Formula	Symmetry	Method	Result
ErCrTeO6	P-31c	r2SCAN+U	elastic constant C11 317 GPa; elastic constant C12 136 GPa; elastic constant C13 113 GPa; elastic constant C33 208 GPa; elastic constant C44 96.8 GPa; elastic constant C15 22.6 GPa
Fe3B7O14	Cc	r2SCAN+U and HSE06	elastic constant C11 325 GPa; elastic constant C12 102 GPa; elastic constant C13 62.9 GPa; elastic constant C22 325 GPa; elastic constant C23 68.0 GPa; elastic constant C33 219 GPa
double perovskite La2NiIrO6	-	r2SCAN+U	elastic constant C11 247 GPa; elastic constant C12 166 GPa; elastic constant C13 131 GPa; elastic constant C22 199 GPa; elastic constant C23 118 GPa; elastic constant C33 291 GPa
CaLaNi4Ge4	P4/mmm	DFT (r2SCAN)	elastic constant C11 188 GPa; elastic constant C12 57.5 GPa; elastic constant C13 76.7 GPa; elastic constant C33 143 GPa; elastic constant C44 40.4 GPa; elastic constant C66 35.0 GPa
C6H11ClNO2Rh	P-1	r2SCAN+rVV10	elastic constant C11 20.2 GPa; elastic constant C12 7.5 GPa; elastic constant C13 4.4 GPa; elastic constant C22 14.4 GPa; elastic constant C23 6.3 GPa; elastic constant C33 22.7 GPa
K2ZnO2	Ibam	DFT (r2SCAN)	elastic constant C11 70.4 GPa; elastic constant C12 44.8 GPa; elastic constant C13 33.9 GPa; elastic constant C22 87.9 GPa; elastic constant C23 28.6 GPa; elastic constant C33 92.8 GPa
Ca3C3S	P1	DFT (r2SCAN)	elastic constant C24 6.4 GPa; elastic constant C25 -7.6 GPa; elastic constant C26 8.9 GPa; elastic constant C34 -14.2 GPa; elastic constant C35 6.8 GPa; elastic constant C36 -8.3 GPa
Cu2AlSe2S	Cc	DFT (r2SCAN)	elastic constant C11 117 GPa; elastic constant C12 56.7 GPa; elastic constant C13 52.9 GPa; elastic constant C22 121 GPa; elastic constant C23 51.2 GPa; elastic constant C33 126 GPa
Ba3Cr2WO9	P63/mmc	r2SCAN+U	elastic constant C11 254 GPa; elastic constant C12 81.0 GPa; elastic constant C13 77.0 GPa; elastic constant C33 286 GPa; elastic constant C44 80.7 GPa
C8H8Br4	P2_1/c	r2SCAN+rVV10	elastic constant C44 9.3 GPa; elastic constant C55 7.6 GPa; elastic constant C66 9.1 GPa; elastic constant C15 1.5 GPa; elastic constant C25 0.2 GPa; elastic constant C35 2.9 GPa
AuPS4	P-1	r2SCAN+rVV10	elastic constant C24 15.0 GPa; elastic constant C25 -13.6 GPa; elastic constant C26 -13.5 GPa; elastic constant C34 14.2 GPa; elastic constant C35 -15.3 GPa; elastic constant C36 -13.8 GPa
Ir8Cu	I4/mmm	DFT (r2SCAN)	elastic constant C11 596 GPa; elastic constant C12 192 GPa; elastic constant C13 236 GPa; elastic constant C33 559 GPa; elastic constant C44 206 GPa; elastic constant C66 142 GPa
LiCoPdO4	Imma	r2SCAN+U	elastic constant C44 89.7 GPa; elastic constant C55 84.5 GPa; elastic constant C66 53.5 GPa
Ba3Mn2V4O14F2	C2/m	r2SCAN+U	elastic constant C44 24.5 GPa; elastic constant C55 39.6 GPa; elastic constant C66 30.3 GPa; elastic constant C15 -9.1 GPa; elastic constant C25 -15.3 GPa; elastic constant C35 -2.2 GPa
AgPO3	P21/c	DFT (r2SCAN)	elastic constant C44 25.4 GPa; elastic constant C55 19.7 GPa; elastic constant C66 12.0 GPa; elastic constant C15 6.6 GPa; elastic constant C25 3.6 GPa; elastic constant C35 8.0 GPa
Ti3InN	Cmcm	DFT (r2SCAN)	elastic constant C44 85.1 GPa; elastic constant C55 95.7 GPa; elastic constant C66 88.5 GPa
SrPd5Ga2	Immm	DFT (r2SCAN)	elastic constant C11 143 GPa; elastic constant C12 82.7 GPa; elastic constant C13 82.6 GPa; elastic constant C22 195 GPa; elastic constant C23 94.7 GPa; elastic constant C33 154 GPa
Ca2B2O5	P2_12_12_1	DFT (r2SCAN)	elastic constant C11 120 GPa; elastic constant C12 54.9 GPa; elastic constant C13 65.8 GPa; elastic constant C22 197 GPa; elastic constant C23 65.2 GPa; elastic constant C33 159 GPa
Cs2PbThS4	P2/m	r2SCAN+rVV10	elastic constant C11 71.4 GPa; elastic constant C12 23.5 GPa; elastic constant C13 26.4 GPa; elastic constant C22 75.8 GPa; elastic constant C23 26.2 GPa; elastic constant C33 70.2 GPa
GdIrSi	Pnma	DFT (r2SCAN)	elastic constant C11 253 GPa; elastic constant C12 84.8 GPa; elastic constant C13 131 GPa; elastic constant C22 233 GPa; elastic constant C23 107 GPa; elastic constant C33 159 GPa
C16H38I2N4O2	P-1	r2SCAN+rVV10	elastic constant C24 -3.6 GPa; elastic constant C25 -0.6 GPa; elastic constant C26 3.5 GPa; elastic constant C34 -1.5 GPa; elastic constant C35 0.5 GPa; elastic constant C36 -1.9 GPa
Na3AgS2	Ibam	DFT (r2SCAN)	elastic constant C11 52.2 GPa; elastic constant C12 26.3 GPa; elastic constant C13 21.7 GPa; elastic constant C22 50.0 GPa; elastic constant C23 23.1 GPa; elastic constant C33 44.9 GPa
V4W4Mo3	C2/m	DFT (r2SCAN)	elastic constant C46 -24.9 GPa
orthorhombic perovskite CaZrS3	-	DFT (r2SCAN)	elastic constant C11 159 GPa; elastic constant C12 40.0 GPa; elastic constant C13 58.9 GPa; elastic constant C22 147 GPa; elastic constant C23 36.9 GPa; elastic constant C33 106 GPa